Computed values

crystal & symmetry & system & measured & functional & remark & result \\
\hline
alpha-quartz SiO2 & P3221 & Mg on Si's site next to Sn on Si's site & - & r2SCAN & the host may rearrange around Mg_Si–Sn_Si(+2); the host may rearrange around Mg_Si–Sn_Si(0) & E(+2/0) - E$_{VBM}$ -0.59 eV \\
I4/m Zr5Te4(110) on P21/c Ba2Bi2O5(100) & - & - & - & r2SCAN+rVV10 & - & minimum distance across the interface d$_{min}$ 1.94 Å; interface dipole potential step ΔV 1.04 eV \\
Y$_{6}$Ir$_{5}$(100) & C2/m, #12 & - & - & r2SCAN+rVV10 & - & work function φ 2.90 eV \\
SrZn$_{3}$Sb$_{3}$ & P6$_{3}$/m, #176 & - & - & r2SCAN+rVV10 & - & R at λ = 450 nm 42 %; R at λ = 550 nm 33 %; R at λ = 633 nm 26 %; R at λ = 650 nm 25 % \\
Zn$_{2}$P$_{2}$S$_{6}$ & C2/m, #12 & hydrogen in an interstitial position ($\mathrm{H_{i}}$), in the growth that favours it most & - & r2SCAN+rVV10 with HSE06 band edges & - & E$_{form}$ at the VBM (q = +1) 0.02 eV; E$_{form}$ at the VBM (q = 0) 2.31 eV; E$_{form}$ at the VBM (q = -1) 3.34 eV \\
LaBiO2I2 & Pmma & - & - & r2SCAN+D4 & - & B$_{0}$ 30 GPa \\
half-Heusler TiCoAs & F$\bar{4}$3m, #216 & - & - & r2SCAN & signs depend on the cell's orientation & Pockels tensor component r$_{41}$ (electronic part) -0.10 pm/V \\
a-Mo$_{6}$Ni$_{22}$Zr$_{72}$ & - & - & - & r2SCAN & a learned potential made the glass & density 7.056 g cm⁻³; average coordination number 12.387; mean bond distance 3.053 Å; ΔE$_{f}$ -0.079 eV/atom \\
C$_{36}$H$_{26}$S$_{4}$ & P$\bar{1}$, #2 & - & - & r2SCAN+rVV10 shifted to the HSE06 gap & - & direct absorption edge (α = 10 μm⁻¹) 1.41 eV; limiting efficiency of a 0.5-micrometre-thick solar cell based on the direct absorption spectrum 32.7 % \\
Rb2LiPdBr6 & R-3m & - & - & r2SCAN+rVV10 & - & degree of transport spin polarisation 100 % \\
Ba$_{6}$Mg$_{7}$F$_{26}$ & Immm, #71 & - & - & r2SCAN & - & mean Bader atomic volume of barium 22.8 Å³; mean Bader atomic volume of magnesium 4.4 Å³; mean Bader atomic volume of fluorine 14.0 Å³ \\
Co$_{4}$Ni$_{5}$ & I4/m, #87 & - & - & r2SCAN & - & logarithmic volume derivative of the magnetic moment 0.40; B 217 GPa \\
calcite CaCO$_{3}$ & R$\bar{3}$c, #167 & - & formation enthalpy -1207.6 kJ/mol (298 K) & r2SCAN & - & formation energy -2.43 eV/atom \\
ThCu$_{2}$In & P6$_{3}$/mmc, #194 & - & - & r2SCAN & - & magnitude of the Cu quadrupole coupling constant 6.83 MHz; highest-frequency Cu NQR line 3.41 MHz; EFG tensor eigenvalue V$_{zz}$ for In 9.42 ×10²¹ V/m²; asymmetry parameter of the electric field gradient at In 0.00; magnitude of the In quadrupole coupling constant 176 MHz; highest-frequency In NQR line 29.3 MHz \\
CaTi(PO$_{4}$)$_{2}$ & C2/c, #15 & - & - & r2SCAN & - & calculated smallest direct band-gap energy E$_{g}$,dir 3.07 eV \\
RbMgCrBr6 & P312 & - & - & PBEsol & - & formation energy -1.37 eV/atom \\
MnFe$_{2}$InC & C2/m, #12 & - & - & r2SCAN & - & largest local spin moment inside an integration sphere 2.90 μB \\
LiSr$_{2}$TcN$_{4}$ & P2$_{1}$/m, #11 & - & - & r2SCAN+SOC & - & r²SCAN bandgap including SOC 1.70 eV \\
TiHf$_{2}$VO$_{8}$ & C222, #21 & - & - & LDA & - & calculated band-gap energy 0.00 eV \\
ZrTa$_{2}$B$_{6}$(0001) & P6/mmm, #191 & - & - & r2SCAN & - & surface energy σ 2.97 J/m^2 \\
BaRuPoO$_{6}$ & P312, #149 & - & - & r2SCAN & - & minimum Ru–O interatomic distance 1.95 Å; minimum Po–O interatomic distance 2.14 Å; minimum Ba–O interatomic distance 2.70 Å \\
Ta$_{6}$Co$_{16}$Si$_{7}$ G phase(100) & - & top layer 4 Si, then Ta & - & r2SCAN & - & work function φ 4.54 eV \\
CoCrTeO6 & P-31c & - & - & r2SCAN+U & has imaginary modes; without LO-TO splitting & highest phonon wavenumber at q = 0 (without LO–TO splitting) 676 cm⁻¹ \\
CoGe & P6/mmm & - & - & PBEsol & - & B$_{0}$ 182 GPa \\